Simulation summary

## Na3DyY2S6 (C2/m)
DFT-r2SCAN results
Vzz at the Y nucleus: 1.49 ×10²¹ V/m²
EFG asymmetry (Y): 0.01

## C1 N1 Th1 (C2/m, No. 12)
DFT-r2SCAN results
Vzz at the Th nucleus: 25.1 ×10²¹ V/m²
EFG asymmetry (Th): 0.09
unsigned quadrupole coupling constant (QCC) of Th: 1891 MHz
highest zero-field quadrupole resonance frequency of the Th nuclei: 566 MHz
Vzz at the C nucleus: -6.40 ×10²¹ V/m²
EFG asymmetry (C): 0.03

## B3 Sc1 V1 (Cmcm, No. 63)
DFT-r2SCAN results
Vzz at the Sc nucleus: 1.03 ×10²¹ V/m²
EFG asymmetry (Sc): 0.74
unsigned quadrupole coupling constant (QCC) of Sc: 5.49 MHz
highest zero-field quadrupole resonance frequency of the Sc nuclei: 1.11 MHz
Vzz at the V nucleus: -4.73 ×10²¹ V/m²
EFG asymmetry (V): 0.81

## Zr4Ir2N (Fd-3m)
DFT-r2SCAN results
Vzz at the N nucleus: 0.60 ×10²¹ V/m²
EFG asymmetry (N): 0.00
unsigned quadrupole coupling constant (QCC) of N: 0.296 MHz
highest zero-field quadrupole resonance frequency of the N nuclei: 0.222 MHz

## In1 Sb2 Te1 (C2/m, No. 12)
r²SCAN+rVV10 results
Vzz at the In nucleus: -13.0 ×10²¹ V/m²
EFG asymmetry (In): 0.05
unsigned quadrupole coupling constant (QCC) of In: 242 MHz
highest zero-field quadrupole resonance frequency of the In nuclei: 40.3 MHz
Vzz at the Sb nucleus: -5.01 ×10²¹ V/m²
EFG asymmetry (Sb): 0.96

## Pa1 Pb1 Pd1 Se3 (P2_1/m, No. 11)
r²SCAN+rVV10 results
Vzz at the Pb nucleus: -17.2 ×10²¹ V/m²
EFG asymmetry (Pb): 0.67

## B1 Cr1 N1 O1 (Pmc2_1, No. 26)
DFT-r2SCAN results
Vzz at the N nucleus: -1.14 ×10²¹ V/m²
EFG asymmetry (N): 0.87
unsigned quadrupole coupling constant (QCC) of N: 0.563 MHz
highest zero-field quadrupole resonance frequency of the N nuclei: 0.545 MHz

## Mn4ZnC2P (P-6m2)
DFT-r2SCAN results
Vzz at the P nucleus: -4.27 ×10²¹ V/m²
EFG asymmetry (P): 0.00

## Pd6Pt3Ga (P21/m)
DFT-r2SCAN results
Vzz at the Ga nucleus: 3.01 ×10²¹ V/m²
EFG asymmetry (Ga): 0.73
unsigned quadrupole coupling constant (QCC) of Ga: 12.4 MHz
highest zero-field quadrupole resonance frequency of the Ga nuclei: 6.75 MHz

## Au1 Sn1 Tb1 (P6_3mc, No. 186)
DFT-r2SCAN results
Vzz at the Sn nucleus: 9.55 ×10²¹ V/m²
EFG asymmetry (Sn): 0.00

## Ca1 F6 Sn1 (P312, No. 149)
DFT-r2SCAN results
Vzz at the Ca nucleus: -1.45 ×10²¹ V/m²
EFG asymmetry (Ca): 0.00
unsigned quadrupole coupling constant (QCC) of Ca: 1.43 MHz
highest zero-field quadrupole resonance frequency of the Ca nuclei: 0.307 MHz
Vzz at the Sn nucleus: -2.27 ×10²¹ V/m²
EFG asymmetry (Sn): 0.00

## C3 Te2 Y6 (C2/m, No. 12)
DFT-r2SCAN results
Vzz at the Te nucleus: 4.09 ×10²¹ V/m²
EFG asymmetry (Te): 0.06